First-principles data

r2SCAN gives Pt at infinite dilution in hexagonal Ti3Si (space group #194) a dilute heat of solution of Pt of -2.29 eV, an enthalpy of solution of Pt at saturation of 0.49 eV and a ΔV_rel(Pt) of 2.8 Å3.